Calculated properties

DFT (r2SCAN) predicts that Ba3AgTe2O9 (space group P-3m1) has an Ag 4d projected DOS at the Fermi level (states/eV per Ag atom) of 0.063, a Ba 5d projected DOS at the Fermi level (states/eV per Ba atom) of 0.002, a Te 5s projected DOS at the Fermi level (states/eV per Te atom) of 0.095, a Te 5p projected DOS at the Fermi level (states/eV per Te atom) of 0.055 and an O 2p projected DOS at the Fermi level (states/eV per O atom) of 0.047.
DFT (r2SCAN) gives Ca3Au7Sn2Ge2 (space group Imm2, orthorhombic) a Ca 3d projected DOS at the Fermi level (states/eV per Ca atom) of 0.32, an Au 5d projected DOS at the Fermi level (states/eV per Au atom) of 0.097, a Sn 5s projected DOS at the Fermi level (states/eV per Sn atom) of 0.080, a Sn 5p projected DOS at the Fermi level (states/eV per Sn atom) of 0.38, a Ge 4s projected DOS at the Fermi level (states/eV per Ge atom) of 0.046 and a Ge 4p projected DOS at the Fermi level (states/eV per Ge atom) of 0.43.
DFT (r2SCAN) gives ScZr2Ni9 (space group P4/mmm, tetragonal) a Sc 3d projected DOS at the Fermi level (states/eV per Sc atom) of 0.062, a Zr 4d projected DOS at the Fermi level (states/eV per Zr atom) of 0.084 and a Ni 3d projected DOS at the Fermi level (states/eV per Ni atom) of 0.40.
DFT (r2SCAN) gives Ba4MgSb3O12 (space group Im-3m, cubic) a Ba 5d projected DOS at the Fermi level (states/eV per Ba atom) of 0.003, a Sb 5s projected DOS at the Fermi level (states/eV per Sb atom) of 0.19, a Sb 5p projected DOS at the Fermi level (states/eV per Sb atom) of 0.025 and an O 2p projected DOS at the Fermi level (states/eV per O atom) of 0.054.
DFT (r2SCAN) predicts that YMg2Au (space group F-43m) has an Y 4d projected DOS at the Fermi level (states/eV per Y atom) of 1.04 and an Au 5d projected DOS at the Fermi level (states/eV per Au atom) of 0.053.
r2SCAN+rVV10 predicts that SnTaS3 (space group Pnma, orthorhombic) has a Sn 5s projected DOS at the Fermi level (states/eV per Sn atom) of 0.047, a Sn 5p projected DOS at the Fermi level (states/eV per Sn atom) of 0.22, a Ta 5d projected DOS at the Fermi level (states/eV per Ta atom) of 1.10 and a S 3p projected DOS at the Fermi level (states/eV per S atom) of 0.14.
DFT (r2SCAN) predicts that MgCo4Ga5 (space group P4/mmm) has a Co 3d projected DOS at the Fermi level (states/eV per Co atom) of 0.61, a Ga 4s projected DOS at the Fermi level (states/eV per Ga atom) of 0.040 and a Ga 4p projected DOS at the Fermi level (states/eV per Ga atom) of 0.18.
DFT (r2SCAN) gives La2Rh3Ir2B4 (space group Fmmm, orthorhombic) a La 5d projected DOS at the Fermi level (states/eV per La atom) of 0.49, a La 4f projected DOS at the Fermi level (states/eV per La atom) of 0.079, a Rh 4d projected DOS at the Fermi level (states/eV per Rh atom) of 0.28, an Ir 5d projected DOS at the Fermi level (states/eV per Ir atom) of 0.20 and a B 2p projected DOS at the Fermi level (states/eV per B atom) of 0.13.
DFT (r2SCAN) predicts that LaMgPt2Zn2 (space group P-3m1, trigonal) has a La 5d projected DOS at the Fermi level (states/eV per La atom) of 0.45, a La 4f projected DOS at the Fermi level (states/eV per La atom) of 0.086, a Pt 5d projected DOS at the Fermi level (states/eV per Pt atom) of 0.12 and a Zn 3d projected DOS at the Fermi level (states/eV per Zn atom) of 0.006.
r2SCAN+rVV10 gives Ag2PS5 (space group Cm, monoclinic) an Ag 4d projected DOS at the Fermi level (states/eV per Ag atom) of 0.28, a P 3p projected DOS at the Fermi level (states/eV per P atom) of 0.016 and a S 3p projected DOS at the Fermi level (states/eV per S atom) of 0.39.
DFT (r2SCAN) gives MgTaRhIr (space group I-4m2, tetragonal) a Ta 5d projected DOS at the Fermi level (states/eV per Ta atom) of 0.38, a Rh 4d projected DOS at the Fermi level (states/eV per Rh atom) of 0.27 and an Ir 5d projected DOS at the Fermi level (states/eV per Ir atom) of 0.19.
DFT (r2SCAN) gives BaSrIn2Sn2 (space group P63/mmc) a Ba 5d projected DOS at the Fermi level (states/eV per Ba atom) of 0.17, a Sr 4d projected DOS at the Fermi level (states/eV per Sr atom) of 0.10, an In 5s projected DOS at the Fermi level (states/eV per In atom) of 0.036, an In 5p projected DOS at the Fermi level (states/eV per In atom) of 0.057, a Sn 5s projected DOS at the Fermi level (states/eV per Sn atom) of 0.021 and a Sn 5p projected DOS at the Fermi level (states/eV per Sn atom) of 0.060.
DFT (r2SCAN) predicts that Sc2Pt3Si5 (space group Ibam, orthorhombic) has a Sc 3d projected DOS at the Fermi level (states/eV per Sc atom) of 0.44, a Pt 5d projected DOS at the Fermi level (states/eV per Pt atom) of 0.13 and a Si 3p projected DOS at the Fermi level (states/eV per Si atom) of 0.17.
r2SCAN+rVV10 gives Tl5Mg3Br12 (space group P-62m, hexagonal) a Tl 6s projected DOS at the Fermi level (states/eV per Tl atom) of 0.42, a Tl 6p projected DOS at the Fermi level (states/eV per Tl atom) of 0.020 and a Br 4p projected DOS at the Fermi level (states/eV per Br atom) of 0.33.
DFT (r2SCAN) predicts that Fe4Ir5Zn (space group P4/mmm) has a Fe 3d projected DOS at the Fermi level (states/eV per Fe atom) of 0.18, an Ir 5d projected DOS at the Fermi level (states/eV per Ir atom) of 0.30 and a Zn 3d projected DOS at the Fermi level (states/eV per Zn atom) of 0.020.
DFT (r2SCAN) gives Lu2Mo3Si4 (space group Pnma, orthorhombic) a Lu 5d projected DOS at the Fermi level (states/eV per Lu atom) of 0.18, a Lu 4f projected DOS at the Fermi level (states/eV per Lu atom) of 0.002, a Mo 4d projected DOS at the Fermi level (states/eV per Mo atom) of 0.49 and a Si 3p projected DOS at the Fermi level (states/eV per Si atom) of 0.052.
DFT (r2SCAN) gives CaLaPd4Sn2 (space group P-6m2, hexagonal) a Ca 3d projected DOS at the Fermi level (states/eV per Ca atom) of 0.28, a La 5d projected DOS at the Fermi level (states/eV per La atom) of 0.74, a La 4f projected DOS at the Fermi level (states/eV per La atom) of 0.079, a Pd 4d projected DOS at the Fermi level (states/eV per Pd atom) of 0.24, a Sn 5s projected DOS at the Fermi level (states/eV per Sn atom) of 0.032 and a Sn 5p projected DOS at the Fermi level (states/eV per Sn atom) of 0.77.
DFT (r2SCAN) gives TmPt2Si (space group Pnma, orthorhombic) a Tm 5d projected DOS at the Fermi level (states/eV per Tm atom) of 0.44, a Pt 5d projected DOS at the Fermi level (states/eV per Pt atom) of 0.16 and a Si 3p projected DOS at the Fermi level (states/eV per Si atom) of 0.25.
DFT (r2SCAN) predicts that Nb3Mo3Si2 (space group R32, rhombohedral) has a Nb 4d projected DOS at the Fermi level (states/eV per Nb atom) of 0.33, a Mo 4d projected DOS at the Fermi level (states/eV per Mo atom) of 0.48 and a Si 3p projected DOS at the Fermi level (states/eV per Si atom) of 0.081.
r2SCAN+rVV10 predicts that CsKCd2BiSb (space group P3m1, trigonal) has a Cd 4d projected DOS at the Fermi level (states/eV per Cd atom) of 0.001, a Bi 6s projected DOS at the Fermi level (states/eV per Bi atom) of 0.00, a Bi 6p projected DOS at the Fermi level (states/eV per Bi atom) of 0.056, a Sb 5s projected DOS at the Fermi level (states/eV per Sb atom) of 0.00 and a Sb 5p projected DOS at the Fermi level (states/eV per Sb atom) of 0.003.
DFT (r2SCAN) gives FePd6Pt2 (space group P42/mnm, tetragonal) a Fe 3d projected DOS at the Fermi level (states/eV per Fe atom) of 0.26, a Pd 4d projected DOS at the Fermi level (states/eV per Pd atom) of 0.69 and a Pt 5d projected DOS at the Fermi level (states/eV per Pt atom) of 0.71.
DFT (r2SCAN) gives TiCu2Zn (space group F-43m, cubic) a Ti 3d projected DOS at the Fermi level (states/eV per Ti atom) of 1.21, a Cu 3d projected DOS at the Fermi level (states/eV per Cu atom) of 0.12 and a Zn 3d projected DOS at the Fermi level (states/eV per Zn atom) of 0.018.
DFT (r2SCAN) predicts that Sc5Ga2 (space group Ibam, orthorhombic) has a Sc 3d projected DOS at the Fermi level (states/eV per Sc atom) of 1.10, a Ga 4s projected DOS at the Fermi level (states/eV per Ga atom) of 0.016 and a Ga 4p projected DOS at the Fermi level (states/eV per Ga atom) of 0.25.
DFT (r2SCAN) predicts that body-centered cubic V has a V 3d projected DOS at the Fermi level (states/eV per V atom) of 1.45.